DFT results

Calculations on LiBi3Te2 (R-3m, no. 166) with r²SCAN+rVV10 yield a magnetic moment of 0.00 μB/formula unit.

With LDA, we obtain for Y2Mn3Ni (R-3m, no. 166) a magnetic moment of 0.00 μB/formula unit.

With r²SCAN, we obtain for Zr4P4S (I4/m, no. 87) a magnetic moment of 0.00 μB/formula unit.

With PBE, we obtain for Sr2CoN2 (I4/mmm) a magnetic moment of 1.65 μB/formula unit.

Calculations on Lu2Cr7N9 (C2/m, no. 12) with HSE06 yield a magnetic moment of 0.00 μB/formula unit.

Calculations on MnCo2CuN (P4/mmm, no. 123) with PBEsol+SOC yield a magnetic moment of 4.90 μB/formula unit.

Calculations on FePt2Zn (P4/mmm) with r²SCAN yield a magnetic moment of 3.75 μB/formula unit.

Calculations on Mn2V2O7 (C2/c, no. 15) with HSE12s (remark: another spin order may be lower) yield a magnetic moment of 10.00 μB/formula unit.

With r²SCAN+rVV10, we obtain for Na3GdI6 (C2, no. 5) (remark: the magnetic order is undecided) a magnetic moment of 7.0 μB/formula unit.

With PBE, we obtain for LiNiSi2 (Cmcm, no. 63) a magnetic moment of 0.00 μB/formula unit.

With r²SCAN, we obtain for BaCuP (P6_3/mmc, no. 194) a magnetic moment of 0.00 μB/formula unit.

Calculations on AgMn2AsTe4 (I-42m) with PBEsol (remark: not the ground state) yield a magnetic moment of 9.67 μB/formula unit.

With HSEsol, we obtain for Hg2Cd2ZnSe5 (C2, no. 5) a magnetic moment of 0.00 μB/formula unit.

With LDA, we obtain for CoPd (R-3m) a magnetic moment of 2.12 μB/formula unit.

With r²SCAN, we obtain for LiSc2CoC4 (Immm) (remark: the magnetic order is undecided) a magnetic moment of 0.00 μB/formula unit.

Calculations on BeHfN2 (P3m1, no. 156) with r²SCAN yield a magnetic moment of 0.00 μB/formula unit.

Calculations on TlCu(CN)2 (Immm, no. 71) with r²SCAN yield a magnetic moment of 0.00 μB/formula unit.

With LAK, we obtain for HfMnPtRh (F-43m, no. 216) (remark: another spin order may be lower) a magnetic moment of 5.17 μB/formula unit.

Calculations on La4AsP3 (Pm-3m, no. 221) with r²SCAN+rVV10 yield a magnetic moment of 0.00 μB/formula unit.

Calculations on PbReO4I (Pmn2_1, no. 31) with r²SCAN+rVV10 yield a magnetic moment of 0.00 μB/formula unit.

Calculations on Mn2FeNi9 (P-3m1, no. 164) with HISS yield a magnetic moment of 17.34 μB/formula unit.

Calculations on La4O4Se3 (Amm2) with r²SCAN+rVV10 yield a magnetic moment of 0.00 μB/formula unit.

With r²SCAN, we obtain for Ti10VBi5 (I422, no. 97) a magnetic moment of 0.00 μB/formula unit.

With PBEsol, we obtain for CdZnMn4O8 (F222, no. 22) a magnetic moment of 0.00 μB/formula unit.